{"compound": "PdAs2(100) on a LaCuO2(01-12) substrate", "method": "r2SCAN+rVV10", "minimum distance across the interface d_min [Å]": 1.88, "interface dipole Δ [eV]": 2.20}
{"compound": "ZrC(100) on a TaAs(001) substrate, lattice match 2", "method": "r2SCAN+rVV10", "minimum distance across the interface d_min [Å]": 2.15}
{"compound": "TiSi(001) on a BaSe3(100) substrate", "method": "r2SCAN+rVV10", "minimum distance across the interface d_min [Å]": 2.32, "interface dipole Δ [eV]": -0.77}
{"compound": "Cs2PtC2(10-10) on a Cu2ZnSnS4(100) substrate", "method": "r2SCAN+rVV10", "minimum distance across the interface d_min [Å]": 3.55}
{"compound": "TaAs(001) on a GeS(100) substrate", "method": "r2SCAN+rVV10", "minimum distance across the interface d_min [Å]": 2.47}
{"compound": "WB(001) on a hexagonal MoS2(0001) substrate", "method": "r2SCAN+rVV10", "minimum distance across the interface d_min [Å]": 2.49, "interface dipole Δ [eV]": -0.04}
{"compound": "Al(100) on an AlAs(100) substrate, lattice match 2", "method": "r2SCAN+rVV10", "minimum distance across the interface d_min [Å]": 2.60, "interface dipole Δ [eV]": -0.369}
{"compound": "Re(0001) on a cubic HfO2(111) substrate", "method": "r2SCAN+rVV10", "minimum distance across the interface d_min [Å]": 2.22, "interface dipole Δ [eV]": 0.999}
{"compound": "TaS2(0001) on a ScF3(110) substrate", "method": "r2SCAN+rVV10", "minimum distance across the interface d_min [Å]": 2.94, "interface dipole Δ [eV]": -0.939}
{"compound": "Sr(0001) on a Nd2O3(0001) substrate", "method": "r2SCAN+rVV10", "minimum distance across the interface d_min [Å]": 2.46, "interface dipole Δ [eV]": 0.27}
{"compound": "cubic NbN(100) on a SrPo(100) substrate", "method": "r2SCAN+rVV10", "minimum distance across the interface d_min [Å]": 2.70, "interface dipole Δ [eV]": 0.394}
{"compound": "Ir2P(110) on a RuSi(110) substrate", "method": "r2SCAN+rVV10", "minimum distance across the interface d_min [Å]": 2.27, "interface dipole Δ [eV]": -0.10}
{"compound": "ScSb(100) on an InN(11-20) substrate", "method": "r2SCAN+rVV10", "minimum distance across the interface d_min [Å]": 2.06, "interface dipole Δ [eV]": -0.07}
{"compound": "WS2(0001) on a Si(100) substrate", "method": "r2SCAN+rVV10", "minimum distance across the interface d_min [Å]": 2.41, "interface dipole Δ [eV]": -0.116}
{"compound": "FeRh(110) on a CdSnAs2(110) substrate", "method": "r2SCAN+rVV10", "minimum distance across the interface d_min [Å]": 2.45, "interface dipole Δ [eV]": 0.33}
{"compound": "Im-3m W(100) on R-3m Ba3V2O8(01-12)", "method": "r2SCAN+rVV10", "minimum distance across the interface d_min [Å]": 1.94, "interface dipole Δ [eV]": 2.09}
{"compound": "Bi2Ru2O7(100) on a WSi2(001) substrate", "method": "r2SCAN+rVV10", "minimum distance across the interface d_min [Å]": 1.64}
{"compound": "TmAu(110) on a triclinic HfZrO4(001) [baddeleyite (001)] substrate", "method": "r2SCAN+rVV10", "minimum distance across the interface d_min [Å]": 2.10, "interface dipole Δ [eV]": -0.23}
{"compound": "Pd3Te2(010) on a LiPb(11-20) substrate, lattice match 3", "method": "r2SCAN+rVV10", "minimum distance across the interface d_min [Å]": 2.57, "Φ(Pd3Te2) − Φ(LiPb) [eV]": 0.940}
{"compound": "Co2Si(100) on a Bi2O2Se(112) substrate", "method": "r2SCAN+rVV10", "minimum distance across the interface d_min [Å]": 1.88}
{"compound": "LaPd3(110) on a tetragonal HfO2(100) substrate", "method": "r2SCAN+rVV10", "minimum distance across the interface d_min [Å]": 2.28, "interface dipole Δ [eV]": 0.94}
{"compound": "Pm-3m YZn(110) on R-3m GaGeTe(0001)", "method": "r2SCAN+rVV10", "minimum distance across the interface d_min [Å]": 2.73, "interface dipole Δ [eV]": -0.300}
{"compound": "SiO2(100) (P41212) on a rhombohedral BaTiO3(11-20) substrate, lattice match 2", "method": "r2SCAN+rVV10", "minimum distance across the interface d_min [Å]": 1.60}
{"compound": "MoN(10-10) on a LiPb(10-11) substrate", "method": "r2SCAN+rVV10", "minimum distance across the interface d_min [Å]": 1.97}
{"compound": "Pr2O2Se(01-11) on a Si(100) substrate", "method": "r2SCAN+rVV10", "minimum distance across the interface d_min [Å]": 1.71, "interface dipole Δ [eV]": -1.73}
{"compound": "P63/mcm Ta5N6(0001) on P-3m1 La2O3(0001)", "method": "r2SCAN+rVV10", "minimum distance across the interface d_min [Å]": 1.93, "interface dipole Δ [eV]": 1.81}
{"compound": "V(111) on a BaSe3(100) substrate", "method": "r2SCAN+rVV10", "minimum distance across the interface d_min [Å]": 2.47, "interface dipole Δ [eV]": -0.672}
{"compound": "Pm-3n V3Sn(100) on P42/mnm SnO2(100)", "method": "r2SCAN+rVV10", "minimum distance across the interface d_min [Å]": 1.75, "interface dipole Δ [eV]": -2.34}
{"compound": "P63/mmc Mg(10-10) on Pm-3m RbCaF3(100)", "method": "r2SCAN+rVV10", "minimum distance across the interface d_min [Å]": 2.03, "interface dipole Δ [eV]": 2.74}
{"compound": "Ge(111) on a Si(111) substrate", "method": "r2SCAN+rVV10", "minimum distance across the interface d_min [Å]": 2.39}
{"compound": "SrTl(100) on a SrTiO3(100) substrate, lattice match 3", "method": "r2SCAN+rVV10", "minimum distance across the interface d_min [Å]": 2.59, "interface dipole Δ [eV]": -0.878}
{"compound": "P63/mmc Ti3Al(0001) on Fm-3m NaBr(100)", "method": "r2SCAN+rVV10", "minimum distance across the interface d_min [Å]": 2.78, "interface dipole Δ [eV]": 1.91}